First-principles data

At the GGA-PBE level, orthorhombic RbNaFe2O4 in C222_1 shows a net moment of 0.00 μB/formula unit.
At the r²SCAN level, MnCoRuSb in F-43m shows a magnetic moment of 5.02 μB per formula unit.